## CaScO(BO$_{3}$) (Pnma)
r²SCAN, harmonic, at constant volume results
molar heat capacity at constant volume at 298 K (harmonic, r²SCAN): 119.0 J/(mol K)

## Cs5Au3F (I4/mcm)
r2SCAN meta-GGA results
hull distance: 26 meV/atom
cohesive energy per atom: 2.48 eV atom⁻¹
total DOS at the Fermi energy: 0.55 per eV per atom
bare Sommerfeld coefficient: 11.70 mJ/(mol K²)
ρ: 5.70 g/cc
ΔH$_{f}$ (incl. SOC): -0.831 eV atom⁻¹

## L12 Fe$_{3}$Al
PBEsol+DMFT results
electronic specific heat coefficient C$_{el}$/T: 116.68 mJ/(mol K²)

## Rb$_{12}$NpO$_{7}$ (R$\bar{3}$)
r²SCAN+rVV10 results
hull distance: 24 meV/atom
cohesive energy per atom: 3.26 eV atom⁻¹
total DOS at the Fermi energy: 0.09 per eV per atom
bare Sommerfeld coefficient: 4.4 mJ/(mol K²)
ρ: 2.89 g/cc
ΔH$_{f}$ (incl. SOC): -1.529 eV atom⁻¹

## MgCo$_{5}$Ga$_{4}$(110) surface (P4/mmm), film 4.1 angstroms in thickness
PBEsol+DMFT results
electronic specific heat coefficient C$_{el}$/T: 136.3 mJ/(mol K²)

## Mg$_{2}$Au$_{8}$Al (Immm)
r2SCAN meta-GGA results
hull distance: 22 meV/atom
cohesive energy per atom: 3.49 eV atom⁻¹
total DOS at the Fermi energy: 0.27 per eV per atom
bare Sommerfeld coefficient: 7.2 mJ/(mol K²)
ρ: 14.19 g/cc
ΔH$_{f}$ (incl. SOC): -0.370 eV atom⁻¹

## NaAuO$_{2}$ (Cmcm)
r2SCAN meta-GGA results
heat capacity C$_{v}$ at 50 K: 20.8 J/(mol K)
heat capacity C$_{v}$ at 100 K: 43.6 J/(mol K)
heat capacity C$_{v}$ at 200 K: 68.0 J/(mol K)
heat capacity C$_{v}$ at 298 K: 81.2 J/(mol K)
heat capacity C$_{v}$ at 600 K: 94.0 J/(mol K)
heat capacity C$_{v}$ at 1000 K: 97.6 J/(mol K)

## TiRhCoCd (F$\bar{4}$3m)
PBEsol+DMFT results
electronic specific heat coefficient C$_{el}$/T: 2.604 mJ/(mol K²)

## Ti$_{2}$Nb$_{3}$Co$_{4}$CuGe$_{5}$ (I$\bar{4}$m2)
r²SCAN, harmonic, at constant volume results
molar heat capacity at constant volume at 298 K (harmonic, r²SCAN): 339 J/(mol K)

## SmCuS$_{2}$ (P2$_{1}$/c)
r2SCAN meta-GGA results
heat capacity C$_{v}$ at 50 K: 29.2 J/(mol K)
heat capacity C$_{v}$ at 100 K: 60.0 J/(mol K)
heat capacity C$_{v}$ at 200 K: 85.6 J/(mol K)
heat capacity C$_{v}$ at 298 K: 92.8 J/(mol K)
heat capacity C$_{v}$ at 600 K: 98.0 J/(mol K)
heat capacity C$_{v}$ at 1000 K: 99.2 J/(mol K)

## ScMg$_{2}$Ni$_{9}$ (R$\bar{3}$m)
r2SCAN meta-GGA results
hull distance: 13 meV/atom
cohesive energy per atom: 4.33 eV atom⁻¹
total DOS at the Fermi energy: 0.66 per eV per atom
bare Sommerfeld coefficient: 18.6 mJ/(mol K²)
ρ: 6.82 g/cc

## TiAu$_{2}$ (I4/mmm)
PBEsol+DMFT results
electronic specific heat coefficient C$_{el}$/T: 6.861 mJ/(mol K²)

## Sc5Mg2Pt2Ag (P4/mbm)
r2SCAN meta-GGA results
hull distance: 54 meV/atom
cohesive energy per atom: 4.41 eV atom⁻¹
total DOS at the Fermi energy: 0.59 per eV per atom
bare Sommerfeld coefficient: 13.8 mJ/(mol K²)
ρ: 5.91 g/cc
ΔH$_{f}$ (incl. SOC): -0.630 eV atom⁻¹

## Y$_{2}$CoGe$_{6}$ (Amm2)
r2SCAN meta-GGA results
hull distance: 50 meV/atom
cohesive energy per atom: 4.50 eV atom⁻¹
total DOS at the Fermi energy: 0.43 per eV per atom
bare Sommerfeld coefficient: 9.00 mJ/(mol K²)
ρ: 6.48 g/cc

## LaCuIn (P$\bar{6}$2m)
r2SCAN meta-GGA results
hull distance: 0.0 meV/atom
cohesive energy per atom: 3.87 eV atom⁻¹
total DOS at the Fermi energy: 0.55 per eV per atom
bare Sommerfeld coefficient: 3.90 mJ/(mol K²)
ρ: 7.47 g/cc

## B11 TiAg
r2SCAN meta-GGA results
hull distance: 0.0 meV/atom
cohesive energy per atom: 3.83 eV atom⁻¹
total DOS at the Fermi energy: 0.33 per eV per atom
bare Sommerfeld coefficient: 1.56 mJ/(mol K²)
ρ: 7.55 g/cc

## orthorhombic KSCN
r2SCAN meta-GGA results
heat capacity C$_{v}$ at 50 K: 32.0 J/(mol K)
heat capacity C$_{v}$ at 100 K: 54.4 J/(mol K)
heat capacity C$_{v}$ at 200 K: 70.0 J/(mol K)
heat capacity C$_{v}$ at 298 K: 78.0 J/(mol K)
heat capacity C$_{v}$ at 600 K: 88.4 J/(mol K)
heat capacity C$_{v}$ at 1000 K: 94.0 J/(mol K)
lab value: heat capacity = 88.53 J/(mol K) (298 K)

## SrMo$_{6}$Se$_{8}$ (R$\bar{3}$)
r2SCAN meta-GGA results
hull distance: 0.0 meV/atom
cohesive energy per atom: 4.57 eV atom⁻¹
total DOS at the Fermi energy: 0.57 per eV per atom
bare Sommerfeld coefficient: 20.1 mJ/(mol K²)
ρ: 6.58 g/cc

## Li$_{2}$Tl$_{3}$NpSe$_{6}$ (C2/m)
r²SCAN+rVV10 results
hull distance: 108 meV/atom
cohesive energy per atom: 3.47 eV atom⁻¹
total DOS at the Fermi energy: 0.33 per eV per atom
bare Sommerfeld coefficient: 9.2 mJ/(mol K²)
ρ: 7.34 g/cc
ΔH$_{f}$ (incl. SOC): -0.831 eV atom⁻¹

## PdAgO$_{2}$ (C2/m)
DFT (PBEsol) results
frequency of the lowest Γ-point optical mode (negative values denote imaginary frequencies): 67.57 cm-1
average linear thermal expansion coefficient at 300 K: 1.702 ppm/K
Grüneisen parameter at 300 K: 0.130
heat capacity at 300 K under constant pressure: 78.88 J/(mol K)
S(298.15 K): 94.48 J/(mol K)

## HfTiN (P3m1)
r2SCAN meta-GGA results
hull distance: 65 meV/atom
cohesive energy per atom: 6.63 eV atom⁻¹
total DOS at the Fermi energy: 0.84 per eV per atom
bare Sommerfeld coefficient: 5.97 mJ/(mol K²)
ρ: 9.52 g/cc
ΔH$_{f}$ (incl. SOC): -1.350 eV atom⁻¹

## Co$_{3}$Ni$_{2}$Ir$_{2}$ (C2/m)
r2SCAN meta-GGA results
hull distance: 62 meV/atom
cohesive energy per atom: 5.35 eV atom⁻¹
total DOS at the Fermi energy: 0.91 per eV per atom
bare Sommerfeld coefficient: 15.05 mJ/(mol K²)
ρ: 13.48 g/cc
ΔH$_{f}$ (incl. SOC): 0.039 eV atom⁻¹

## TeO$_{3}$ (R$\bar{3}$c)
r²SCAN+rVV10, harmonic, at constant volume results
molar heat capacity at constant volume at 298 K (harmonic, r²SCAN): 70.4 J/(mol K)

## LaMo$_{2}$B$_{6}$ (Immm)
r2SCAN meta-GGA results
hull distance: 67 meV/atom
cohesive energy per atom: 6.33 eV atom⁻¹
total DOS at the Fermi energy: 0.33 per eV per atom
bare Sommerfeld coefficient: 6.93 mJ/(mol K²)
ρ: 6.80 g/cc